Simulation summary

## Sn2PdMg in Cmcm
r²SCAN results
resistivity–mean free path product along the worst axis: 17.7 ×10⁻¹⁶ Ω m²

## Zn7Mg2Sr3 in R-3m
r²SCAN results
resistivity–mean free path product along the worst axis: 20.4 ×10⁻¹⁶ Ω m²

## Ga5PtRu4 in P4/mmm
r²SCAN results
resistivity–mean free path product along the worst axis: 18.8 ×10⁻¹⁶ Ω m²
spin polarization P of the electric current: -1 %

## Pb5Sc6 in Ibam
r²SCAN results
resistivity–mean free path product along the worst axis: 42.9 ×10⁻¹⁶ Ω m²

## CoFe5 in C2/m
r²SCAN results
resistivity–mean free path product along the worst axis: 11.4 ×10⁻¹⁶ Ω m²
spin polarization P of the electric current: 58 %

## Al12Rh4Ca3 in P63/mmc
r²SCAN results
resistivity–mean free path product along the worst axis: 60.0 ×10⁻¹⁶ Ω m²

## Bi2Zn2Sr in Fmmm
r2SCAN+rVV10 results
resistivity–mean free path product along the worst axis: 156 ×10⁻¹⁶ Ω m²

## Zr2Ag2Zn15 in R-3m
r²SCAN results
resistivity–mean free path product along the worst axis: 20.6 ×10⁻¹⁶ Ω m²

## TaFeP2 in Pnma
r²SCAN results
resistivity–mean free path product along the worst axis: 44.6 ×10⁻¹⁶ Ω m²
spin polarization P of the electric current: 8 %

## Ba4Au5Ge3 in Cm
r²SCAN results
resistivity–mean free path product along the worst axis: 202 ×10⁻¹⁶ Ω m²

## SnTi5 in P-62m
r²SCAN results
resistivity–mean free path product along the worst axis: 26.8 ×10⁻¹⁶ Ω m²
spin polarization P of the electric current: -16 %

## Zn2NiCo in P4/mmm
r²SCAN results
resistivity–mean free path product along the worst axis: 13.1 ×10⁻¹⁶ Ω m²
spin polarization P of the electric current: 54 %

## Ir2Hf2La in I4/mmm
r²SCAN results
resistivity–mean free path product along the worst axis: 19.6 ×10⁻¹⁶ Ω m²

## NbTe3 in P21/m
r2SCAN+rVV10 results
resistivity–mean free path product along the worst axis: 377 ×10⁻¹⁶ Ω m²

## Ru2NiSc4 in R-3m
r²SCAN results
resistivity–mean free path product along the worst axis: 31.2 ×10⁻¹⁶ Ω m²

## Zn5Au5La2 in Pmmm
r²SCAN results
resistivity–mean free path product along the worst axis: 16.5 ×10⁻¹⁶ Ω m²

## ordered Ca4As2.5P0.5 in I-4
r2SCAN+rVV10 results
resistivity–mean free path product along the worst axis: 32.9 ×10⁻¹⁶ Ω m²

## HfYbRbF7 in Cmcm
r²SCAN results
resistivity–mean free path product along the worst axis: 787 ×10⁻¹⁶ Ω m²

## Rh7La2P4 in Pmn21
r²SCAN results
resistivity–mean free path product along the worst axis: 82.2 ×10⁻¹⁶ Ω m²

## La2CaAs3 in P-3m1
r2SCAN+rVV10 results
resistivity–mean free path product along the worst axis: 24.9 ×10⁻¹⁶ Ω m²

## Zn2Pt2Ni5 in P-1
r²SCAN results
resistivity–mean free path product along the worst axis: 13.2 ×10⁻¹⁶ Ω m²
spin polarization P of the electric current: 67 %

## Sn3Nb12Te in Pmmm
r²SCAN results
resistivity–mean free path product along the worst axis: 18.6 ×10⁻¹⁶ Ω m²

## Ir5Ga2Si in Pbam
r²SCAN results
resistivity–mean free path product along the worst axis: 37.5 ×10⁻¹⁶ Ω m²

## WNb2Ta3 in Imma
r²SCAN results
resistivity–mean free path product along the worst axis: 7.06 ×10⁻¹⁶ Ω m²